| formula | symmetry | functional | remark | result |
|---|---|---|---|---|
| bct tin | I4/mmm, tetragonal | PBEsol | - | conventional cell volume 52.87 Å³; number of atoms in the cell 2 |
| CoF3 | R-3c | PBE | - | conventional cell volume (hexagonal axes, 24 atoms) 293.8 Å³; volume per atom 12.24 Å³ |
| Pt$_7$Al | Fm$\bar{3}$m, cubic | GFN1-xTB (tight binding) | - | conventional cell volume 520.7 Å³; number of atoms in the cell 32 |
| Pb$_2$SiSe$_4$ | P2$_1$/c, monoclinic | PBEsol | - | conventional cell volume (28 atoms) 780.6 Å³ |
| Al$_3$NPAs | P3m1, trigonal | PBE | - | conventional cell volume 107.9 Å³; number of atoms in the cell 6 |
| LiTlMgTe2 | I-4m2 | r²SCAN+rVV10 | - | conventional cell volume 295.6 Å³; number of formula units Z 2 |
| Zr$_2$Fe$_3$Ni | R$\bar{3}$m, rhombohedral | BEEF-vdW | not the ground state; doubtful | conventional cell volume (hexagonal axes, Z = 3) 259.8 Å³ |
| Rb$_2$TcI$_4$Br$_2$ | I4/mmm, tetragonal | r²SCAN+rVV10 | - | conventional cell volume 664.0 Å³; number of formula units Z 2 |
| CaAuAlGe | R3m, rhombohedral | PBEsol | - | conventional cell volume (hexagonal axes, 12 atoms) 253.4 Å³ |
| LiPTeO$_6$ | Imma, orthorhombic | PBEsol | - | conventional cell volume (Z = 4) 417.3 Å³ |
| MgZnHfSnO6 | R3 | SCAN | - | conventional cell volume (hexagonal axes, 30 atoms) 336.5 Å³; volume per atom 11.22 Å³ |
| CsKH$_6$PbO$_6$ | R3, rhombohedral | PBEsol | - | conventional cell volume (hexagonal axes, Z = 3) 528.4 Å³ |
| KF | Fm-3m | LDA | - | conventional cell volume (Z = 4) 136.7 Å³ |
| LaAu$_3$GeAl | P2/m, monoclinic | RPBE | - | conventional cell volume 128.0 Å³; number of formula units Z 1 |
| TlSr$_2$BiO$_5$ | Immm, orthorhombic | LAK | - | conventional cell volume 318.9 Å³; number of formula units Z 2; volume per atom 17.72 Å³ |
| Mo2Ag2CuAl3 | P4mm | EAM (force field) | - | conventional cell volume 131.9 Å³; number of formula units Z 1; volume per atom 16.48 Å³ |
| CuW | P4/mmm | r2SCAN | - | conventional cell volume 27.45 Å³; number of atoms in the cell 2 |
| AgCu$_6$Ge | P$\bar{6}$m2, hexagonal | MACE-MPA-0 (machine-learned potential) | - | conventional cell volume (Z = 1) 105.7 Å³ |
| cuprous telluride (Cu$_2$Te) | I4$_1$/amd, tetragonal | PBE | - | conventional cell volume (Z = 4) 250.4 Å³; volume per atom 20.87 Å³ |
| Cd$_2$ZnS$_2$Te | Imm2, orthorhombic | HSE06 | - | conventional cell volume 318.4 Å³; number of formula units Z 2; volume per atom 26.53 Å³ |
| AuNiTe$_2$ | R$\bar{3}$m, rhombohedral | SevenNet-l3i5 (machine-learned potential) | - | conventional cell volume (hexagonal axes, 12 atoms) 263.8 Å³; volume per atom 21.98 Å³ |
| MoFeP | Pnma, orthorhombic | r2SCAN | - | conventional cell volume (12 atoms) 143.3 Å³ |
| Ru$_2$IrNi$_2$Al$_5$ | P4mm, tetragonal | PBEsol | - | conventional cell volume (10 atoms) 126.7 Å³ |
| silver bismuthate (AgBiO$_3$) | R$\bar{3}$, rhombohedral | r²SCAN+D4 | - | conventional cell volume (hexagonal axes, 30 atoms) 435.2 Å³; volume per atom 14.51 Å³ |
| Sr2ZnO2ClBr | I4mm | PBEsol+D3 | - | conventional cell volume (Z = 2) 253.1 Å³ |
| InGaSTe | Pmn21 | MACE-MPA-0+D3(BJ) (machine-learned potential) | - | conventional cell volume 201.8 Å³; number of formula units Z 2 |
| ordered Cs$_{0.5}$Na$_{2.5}$As | Immm, orthorhombic | MACE-MPA-0 (machine-learned potential) | - | conventional cell volume 538.6 Å³; number of atoms in the cell 16 |
| MnBiSe$_2$Br | Pnma, orthorhombic | PBEsol | not the ground state | conventional cell volume 495.1 Å³; number of formula units Z 4; volume per atom 24.75 Å³ |
| In$_3$B$_2$NP$_4$ | R3m, rhombohedral | PBEsol | - | conventional cell volume (hexagonal axes) 521.6 Å³; number of atoms in the cell 30; volume per atom 17.39 Å³ |
| elpasolite Cs$_2$NaScF$_6$ | - | PBEsol | - | conventional cell volume 679.5 Å³; number of formula units Z 4 |
| In3GaN2SbP | Cm | PBEsol | - | conventional cell volume 328.5 Å³; number of formula units Z 2; volume per atom 20.53 Å³ |
| AgBiSTe | P4/nmm, tetragonal | PBEsol | - | conventional cell volume (Z = 2) 195.2 Å³ |